crystal & space group & functional & result \\
\hline
Ba6ZrO8 & I4/mmm & DFT-r2SCAN & magnetic moment 0.0 μB per atom \\
(01-18)-oriented Ga2Pt3 surface & #148 & DFT-PBEsol & work function 5.0 eV \\